| formula | symmetry | method | result |
|---|---|---|---|
| Ni6Ge2Sb | P-62m, hexagonal | DFT (r2SCAN) | absorption cross section per unit volume of a small sphere in water from 400 to 700 nm 20 μm²/μm³; absorption cross section per unit volume of a small sphere in water from 700 to 1350 nm 5.0 μm²/μm³ |
| Cs2TaI2Cl4 | I4/mmm, tetragonal | r²SCAN+rVV10 | magnitude of the Ta spin magnetic moment with spin-orbit coupling 0.54 Bohr magnetons; net μ_spin (SOC) 0.98 μB per formula unit |
| Na2MnOsO6 | I4/m, tetragonal | r²SCAN+U | per-atom electron population of the occupied Mn(3d) states 4.9; occupied Mn 3d band centre relative to EF -4.02 eV; per-atom electron population of the occupied Os(5d) states 4.9; occupied Os 5d band centre relative to EF -6.55 eV; per-atom electron population of the occupied O(2p) states 4.9; occupied O 2p band centre relative to EF -3.98 eV |
| ZrRh3Al2 | P4/mmm | DFT (r2SCAN) | ⟨V_Bader⟩(Zr) 13.3 Å3; ⟨V_Bader⟩(Rh) 21.3 Å3; ⟨V_Bader⟩(Al) 5.3 Å3 |